Computed values

Compound	Symmetry	Method	Remark	σ/τ (undoped, 300 K) [×10¹⁸ per Ω m s]	σ/τ (undoped, 600 K) [×10¹⁸ per Ω m s]	σ/τ (undoped, 900 K) [×10¹⁸ per Ω m s]
AgCuCdGeSe4	I-4	r2SCAN + spin-orbit coupling	The undoped crystal's own electrons and holes change the coefficient by 10 μV/K or more up to 10¹⁸ per cm³ at 300 K, up to 10¹⁹ at 600 K and up to 10²⁰ at 900 K, and the second set's often at heavier doping and lower temperature too. Those values, of which some even have their sign reversed, hang on the gap, and on giving electrons and holes the same relaxation time. r2SCAN usually makes a gap too narrow. HSE06 gives these bands a gap of 0.76 eV	0.10	0.74	1.9